{"formula": "CaMg2Pd3", "sg": "P4/mmm", "xc": "r2SCAN", "volume of the unit cell [Å³]": 105.2, "number of formula units Z": 1, "volume per atom [Å³]": 17.53}
{"formula": "orthorhombic AuLiO", "sg": "Fddd", "xc": "MACE-MPA-0 (machine-learned potential)", "volume of the unit cell [Å³]": 632.2, "number of formula units Z": 16}
{"formula": "cubic CdAg2Th", "sg": "Fm-3m", "xc": "revTPSS", "cell volume (16 atoms) [Å³]": 349.9, "volume per atom [Å³]": 21.87}
{"formula": "Rb3Mn4Fe2Sb6", "sg": "C2/m", "xc": "r2SCAN", "cell volume [Å³]": 878.1, "number of formula units Z": 2}
{"formula": "Mo4Mn5CrFe2", "sg": "C2/m", "xc": "r2SCAN", "volume of the conventional unit cell (Z = 2) [Å³]": 290.8, "volume per atom [Å³]": 12.12}
{"formula": "monoclinic ordered Ge0.2Si0.8", "sg": "C2/m", "xc": "LDA", "cell volume (20 atoms) [Å³]": 404.1, "volume per atom [Å³]": 20.21}
{"formula": "tetragonal diniobium nitride", "sg": "P42/mnm", "xc": "MACE-MPA-0 (machine-learned potential)", "cell volume (6 atoms) [Å³]": 82.83}
{"formula": "rhombohedral In5Ag12Sr2", "sg": "R-3m", "xc": "r2SCAN", "unit cell volume (hexagonal axes, 57 atoms) [Å³]": 1219}
{"formula": "hexagonal Mn3Ge", "sg": "P63/mmc", "xc": "r2SCAN", "remark": "doubtful", "unit cell volume [Å³]": 110.6, "number of atoms in the cell": 8}
{"formula": "tetragonal Ni2CuY3", "sg": "P4/mmm", "xc": "HSE06", "conventional cell volume (6 atoms) [Å³]": 119.4}
{"formula": "cubic RhFe7", "sg": "Im-3m", "xc": "r2SCAN", "cell volume V [Å³]": 194.4, "number of formula units Z": 2, "volume per atom [Å³]": 12.15}
{"formula": "monoclinic Al5Cu3IrRu", "sg": "Cm", "xc": "HSE03", "unit cell volume [Å³]": 284.9, "number of atoms in the cell": 20, "volume per atom [Å³]": 14.25}
{"formula": "rhombohedral Pb2CGe", "sg": "R3m", "xc": "revPBE", "volume of the unit cell (hexagonal axes, 12 atoms) [Å³]": 319.0}
{"formula": "orthorhombic WTiSi4", "sg": "F222", "xc": "HSE12s", "unit-cell volume [Å³]": 324.9, "number of formula units Z": 4}
{"formula": "cubic Al4AsP3", "sg": "P-43m", "xc": "GFN1-xTB (tight binding)", "cell volume [Å³]": 171.4, "number of formula units Z": 1}
{"formula": "La2(CN2)3", "sg": "C2/m", "xc": "r2SCAN", "volume of the conventional unit cell [Å³]": 330.2, "number of atoms in the cell": 22}